Calculated properties

At the HSE06+D3 level, LiMg2Cd2AlTe6 [C2, monoclinic] shows a volume of the unit cell of 745.9 Å³ and a number of formula units Z of 2. At the r2SCAN+U level, Mn2SnCl6 [Pnnm, orthorhombic] shows a unit cell volume of 454.0 Å³ and a number of atoms in the cell of 18. At the DFT-r2SCAN level, ordered Ba0.75Ca0.25Mg [P4/mmm, tetragonal] shows a cell volume V (8 atoms) of 313.3 Å³. According to GAM, V8Al [C2/m, monoclinic] has a conventional cell volume (Z = 2) of 247.4 Å³ and a volume per atom of 13.74 Å³. According to DFT-PBEsol, In2Al2P3Sb [Amm2] has a conventional cell volume of 397.1 Å³ and a number of formula units Z of 2. According to DFT-r2SCAN, CsCuPTeSe2 [P2_1/c, monoclinic] has a conventional cell volume (Z = 4) of 744.0 Å³. At the RPBE level, B20 FeGe [P2_13, cubic] shows a unit cell volume (8 atoms) of 104.1 Å³. According to r2SCAN+rVV10, BaBiAlS4 [P2_1/c, monoclinic] has a cell volume (Z = 4) of 724.9 Å³.